* Ca₄HoO₁₀B₃ (space group Cm): DFT-r2SCAN powder d_eff 1.45 pm/V, maximum second-order NLO coefficient d for co-polarized fundamental and SH waves 2.17 pm/V, Miller's ratio 0.175 pm/V